DFT results

At the r²SCAN level, Zr2Nb2Ge3 (C2/m) shows a cell volume V (14 atoms) of 258.4 Å³.

According to PET-MAD-S 1.6+D3(BJ) (machine-learned potential), ordered Hg₀.₅Zn₀.₅S₀.₅Te₀.₅ (I2₁2₁2₁) has a volume of the conventional unit cell (16 atoms) of 422.7 Å³.

At the r²SCAN level, CdHgTe₂ (P4̄m2) shows a volume of the unit cell of 141.5 Å³ and a number of formula units Z of 1.

According to OFR2, MgPt₆Sn (P4/mmm) has a unit cell volume (8 atoms) of 124.3 Å³.

According to r²SCAN, YMoN₂ (Pnma) has a volume of the conventional unit cell of 192.0 Å³ and a number of atoms in the cell of 16.

At the r²SCAN+rVV10 level, MgIn2Se4 (Imma) shows a unit cell volume of 713.2 Å³ and a number of formula units Z of 4.

At the MACE-MPA-0 (machine-learned potential) level, Pd3CuGa2 (P4/mmm) shows a unit cell volume (Z = 1) of 87.17 Å³.

According to r²SCAN, K₄IrO₄ (C2/m) has a cell volume of 340.6 Å³ and a number of formula units Z of 2.

At the r²SCAN+U level, Ni₃(P₂O₇)₂ (P2₁/c) shows a cell volume of 474.6 Å³ and a number of atoms in the cell of 42.

According to r²SCAN, Ba₄Zr₃O₁₀ (I4/mmm) has a unit cell volume (Z = 2) of 534.8 Å³.

According to r²SCAN+rVV10, C₁₈H₂₈N₄O₈ (P1̄) has a unit cell volume of 508.1 Å³ and a number of atoms in the cell of 58.

At the HSE06 level, bixbyite Ti₂O₃ (Ia3̄) shows a cell volume of 872.8 Å³ and a number of atoms in the cell of 80.

According to MACE-MPA-0+D3(BJ) (machine-learned potential), In₅AsP₂SO₂ (Pmm2) has a unit cell volume of 271.1 Å³ and a number of formula units Z of 1.

At the r²SCAN level, ordered Hg₀.₆Zn₀.₄Se (R3m) shows a unit cell volume (hexagonal axes) of 803.5 Å³, a number of atoms in the cell of 30 and a volume per atom of 26.78 Å³.

According to MACE-MPA-0 (machine-learned potential), La5Sn3 (P63/mcm) has a volume of the conventional unit cell (Z = 2) of 541.8 Å³.

According to HSEsol, cinnabar-type HgSe has a unit-cell volume of 154.4 Å³ and a number of atoms in the cell of 6.

At the r²SCAN level, AgBSe₂ (Cc) shows a unit cell volume (Z = 4) of 372.8 Å³.

According to r²SCAN+D3(BJ)-ATM, Ba4AsBiO (I4mm) has a unit cell volume of 493.4 Å³ and a number of formula units Z of 2.

According to r²SCAN, MnNi₃Ga (C2/c) has a volume of the conventional unit cell of 232.2 Å³ and a number of atoms in the cell of 20.

At the PBEsol level, Cd₃Zn₂S₅ (I4̄m2) shows a conventional cell volume of 447.4 Å³ and a number of formula units Z of 2.

According to vdW-DF3-opt2, Cs₂RbAgF₄ (Immm) has a volume of the unit cell of 360.6 Å³ and a number of atoms in the cell of 16.

At the r²SCAN+rVV10 level, LaGdO₂Br₂ (P4mm) shows a cell volume V (Z = 1) of 123.7 Å³.

According to r²SCAN+D3(BJ), Ti₄Nb₄Rh (I4/mmm) has a conventional cell volume (Z = 2) of 297.1 Å³.

According to mBEEF, LiSb₃O₈ (C2/m) (remark: doubtful: it relaxed to a cell whose proportions differ from the given one's by over 8%) has a unit-cell volume (24 atoms) of 346.4 Å³ and a volume per atom of 14.43 Å³.